Calculated properties

Heusler Ru2VSi was studied in DFT-r2SCAN, where its unit cell volume equals 205.0 Å³ and its number of atoms in the cell equals 16.
GeSi9 in Imm2, orthorhombic was studied in DFT-r2SCAN, where its unit cell volume equals 406.9 Å³ and its number of formula units Z equals 2.
Within DFT-r2SCAN, MgCo3Zn2 in R3m, rhombohedral is found to have a conventional cell volume (hexagonal axes) of 238.0 Å³ and a number of formula units Z of 3.
Within r2SCAN+D3, MgF2·5H2O in Pbcn, orthorhombic is found to have a cell volume V (Z = 4) of 589.0 Å³.
Y4AuCu2Zn in R-3m, rhombohedral was studied in DFT-PBEsol, where its unit cell volume (hexagonal axes, 24 atoms) equals 507.8 Å³.
Within r2SCAN+U+rVV10, Ca2MnF6 in P42/mnm is found to have a cell volume of 265.3 Å³ and a number of atoms in the cell of 18.
AgScSe2 in I41/amd was studied in DFT-r2SCAN, where its unit cell volume equals 355.7 Å³ and its number of atoms in the cell equals 16.
Within PET-OMAD-S (machine-learned potential), pyrite-type MgTe2 in Pa-3, cubic is found to have a cell volume of 342.6 Å³ and a number of formula units Z of 4.
Fe3Co2PtNi2 in Fmmm, orthorhombic was studied in EAM (force field), where its volume of the conventional unit cell (32 atoms) equals 362.7 Å³.
S6Cl2 in C2, monoclinic was studied in r2SCAN+D4, where its cell volume (Z = 2) equals 454.9 Å³.
SrCaCu2 in P6_3mc, hexagonal was studied in DFT-r2SCAN, where its cell volume V (8 atoms) equals 230.5 Å³.
Ta4Mn in I4/m, tetragonal was studied in DFT-r2SCAN, where its conventional cell volume (Z = 2) equals 165.6 Å³ and its volume per atom equals 16.56 Å³.